When In5Rh6Zr [Cmmm] is calculated with r²SCAN, the R(450 nm) is 52 %, the R(550 nm) is 50 %, the R(633 nm) is 50 % and the R(650 nm) is 50 %.